Simulation summary

DFT (r2SCAN) gives Ce2Hf2O5Se2 [I4/mmm] an electrons per atom (filled shells, O 2p) of 4.9, a band centre from the valence band top (filled shells, O 2p) of -5.44 eV, an electrons per atom (filled shells, Se 4p) of 4.6 and a band centre from the valence band top (filled shells, Se 4p) of -3.09 eV.
r2SCAN+rVV10 predicts that Nb3VSe6 [P6322, hexagonal] has a theoretical band gap of 0.00 eV.
DFT (r2SCAN) gives La2ScPd4Si3 [P-4m2, tetragonal] a volume of 19.3 Å³ per atom.
r2SCAN+U predicts that HfGeVO6 [P42nm, tetragonal] has a bulk modulus of 236 GPa.
DFT (r2SCAN) predicts that BaCa2MgRh [P4/mmm, tetragonal] has a field gradient Vzz (Ba) of 1.35 ×10²¹ V/m², a field gradient's asymmetry (Ba) of 0.00, a quadrupole coupling size (Ba) of 7.72 MHz, a highest NQR line (Ba) of 3.86 MHz, a field gradient Vzz (Ca) of -4.67 ×10²¹ V/m² and a field gradient's asymmetry (Ca) of 0.09.
r2SCAN+rVV10 predicts that InSiSe [R-3m, rhombohedral] has a bulk over shear modulus of 1.68, a longitudinal sound speed of 3.76 km/s, a transverse sound speed of 2.17 km/s, a mean sound speed of 2.41 km/s, a Debye temperature of 241 K and a minimum lattice thermal conductivity of 0.51 W/(m K).
DFT (r2SCAN) gives Y2Ni3Ga6 [P-62m, hexagonal] a mean Bader charge (Y) of 1.74 e, a mean Bader charge (Ni) of -0.86 e and a mean Bader charge (Ga) of -0.15 e.
hybrid DFT (HSE06) predicts that the Zn-N pair (Zn_Al–N_O) in alpha-aluminum oxide (remark: the host may rearrange around N_O–Zn_Al(+3)) has a transition level above valence band (+3/+2) of 0.90 eV and a transition level below conduction band (+3/+2) of 7.21 eV.
r2SCAN+rVV10 shifted to the HSE06 gap predicts that K3Hg2Cl7 [I4/mmm] has a refractive index at 589 nm (across c) of 1.90 and a refractive index at 589 nm (along c) of 1.89.
r2SCAN+rVV10 predicts that BiRuSe [P21/c, monoclinic] has an energy of formation of -0.32 eV per atom.
hybrid DFT (HSE06) gives Ti2NbRu6Al3 [C2/m] a density of states within about 0.4 eV of the Fermi level of 0.553 states/eV per atom.
r2SCAN+rVV10 gives YPSe3 [P-1] an energy of formation of -1.07 eV per atom.
rev-vdW-DF2 gives the (11-20) surface plane of BaSrPdGa [R3m, rhombohedral] (4.4 Å film) (remark: doubtful: it includes the strain energy of another functional's geometry) a surface energy of 0.57 J/m².
DFT (r2SCAN) predicts that KNi5Ge3 [P4/mmm, tetragonal] has a density of 6.42 g/cm³, a cohesive energy of 4.17 eV/atom and a states at Fermi level of 0.347 per eV per atom.
hybrid DFT (HSE06) predicts that a W-on-Nb substitution (W_Nb) in Ba2AlNbO6 (barium aluminum niobate) [Fm-3m, cubic] has a transition level above valence band (+1/0) of 3.46 eV, a transition level below conduction band (+1/0) of 1.02 eV, a transition level above valence band (0/-1) of 3.96 eV and a transition level below conduction band (0/-1) of 0.53 eV.
DFT (r2SCAN) predicts that BaAgIn2 [R-3m, rhombohedral] has a nearest neighbours (Ag–In) of 2.86 Å and a nearest neighbours (Ba–In) of 3.63 Å.